DFT results

Co1 Cu1 O7 P2 [P1]
functional: r2SCAN+U and HSE06
max. polar LO freq.: 1237 cm-1

O5 Pb1 Ti2 [Pmmn]
functional: r2SCAN
max. polar LO freq.: 950 cm-1